Calculated properties

Task: estimate the ensemble Monte Carlo (on r2SCAN's valleys corrected by HSE06) result for ordered In$_{0.75}$Al$_{0.25}$P (#215).
Answer: fall of the electrons' velocity between the field of its maximum and twice that field at 600 K 26 %, maximum drift velocity of electrons at 600 K 1.057 10⁷ cm/s, field at which electrons reach 90% of their maximum velocity at 600 K 18 kV/cm, electron mobility along the field by Monte Carlo at 600 K 690 cm²/(V s), field at the electrons' peak velocity at 600 K 27 kV/cm and mean energy of electrons at 100 kV/cm and 600 K 0.520 eV